MgFeVO$_{4}$ (space group P4$_{1}$) by r2SCAN+U -> E_above_hull 15 meV atom⁻¹, calculated density 4.31 g cm⁻³
Y$_{12}$Si$_{5}$S$_{28}$ (space group P1) by r²SCAN -> E_above_hull 14 meV atom⁻¹, cohesive energy per atom 5.30 eV/atom, calculated density 3.67 g cm⁻³ [experiment: Y6Si2.5S14 (alloy, hexagonal, P63): density = 3.749 g/cm³ (173 K, X-ray density)]
Ra$_{2}$CuAmO$_{6}$ (space group I4/mmm) by r²SCAN -> E_above_hull 0.0 meV atom⁻¹, cohesive energy per atom 4.91 eV/atom, calculated density 9.33 g cm⁻³, ΔE$_{f}$ with SOC -2.365 eV/atom
C7H7ClN2O3 (space group C2/c) by r2SCAN+rVV10 -> E_above_hull 307 meV atom⁻¹, cohesive energy per atom 4.81 eV/atom, calculated density 1.60 g cm⁻³
Rb$_{2}$GdYO$_{4}$ (space group P-3m1) by r²SCAN -> E_above_hull 1 meV atom⁻¹, cohesive energy per atom 5.53 eV/atom, calculated density 5.75 g cm⁻³
VPO$_{4}$ (space group P6$_{3}$mc) by r2SCAN+U -> E_above_hull 157 meV atom⁻¹, calculated density 2.01 g cm⁻³
Cs$_{2}$Zn(N$_{3}$)$_{4}$ (space group Pca2$_{1}$) by r²SCAN -> E_above_hull 166 meV atom⁻¹, cohesive energy per atom 3.97 eV/atom, calculated density 3.01 g cm⁻³
Na$_{6}$HF$_{5}$ (space group C2/m) by r²SCAN -> E_above_hull 3 meV atom⁻¹, cohesive energy per atom 3.60 eV/atom, calculated density 2.63 g cm⁻³
Bi$_{2}$AlS$_{4}$Cl (space group C2/m) by r2SCAN+rVV10 -> E_above_hull 11 meV atom⁻¹, cohesive energy per atom 3.65 eV/atom, calculated density 5.66 g cm⁻³, ΔE$_{f}$ with SOC -0.766 eV/atom
K2MgVBr6 (space group P21/c) by r2SCAN+U+rVV10 -> E_above_hull 34 meV atom⁻¹, calculated density 3.77 g cm⁻³
Tl2UI2Br4 (space group C2/m) by r2SCAN+U -> E_above_hull 13 meV atom⁻¹, calculated density 5.74 g cm⁻³
VPd$_{5}$Cu$_{2}$ (space group I4/mmm) by r²SCAN -> E_above_hull 0.0 meV atom⁻¹, cohesive energy per atom 4.32 eV/atom, calculated density 10.6 g cm⁻³
SrSn$_{2}$Cl$_{6}$·5H$_{2}$O (space group C2/c) by r2SCAN+rVV10 -> E_above_hull 2 meV atom⁻¹, cohesive energy per atom 3.62 eV/atom, calculated density 2.95 g cm⁻³, ΔE$_{f}$ with SOC -1.356 eV/atom
monoclinic Na3Ac2UTe6 (space group C2/m, no. 12) by r2SCAN+rVV10 -> E_above_hull 6 meV atom⁻¹, cohesive energy per atom 4.16 eV/atom, calculated density 6.00 g cm⁻³, ΔE$_{f}$ with SOC -1.463 eV/atom
SbNS$_{2}$Cl$_{8}$ (space group P2$_{1}$/c) by r2SCAN+rVV10 -> E_above_hull 39 meV atom⁻¹, cohesive energy per atom 2.58 eV/atom, calculated density 2.57 g cm⁻³, ΔE$_{f}$ with SOC -0.554 eV/atom
Ac(CN$_{2}$)Br (space group P2$_{1}$/m) by r²SCAN -> E_above_hull 0.0 meV atom⁻¹, cohesive energy per atom 5.78 eV/atom, calculated density 6.25 g cm⁻³, ΔE$_{f}$ with SOC -1.368 eV/atom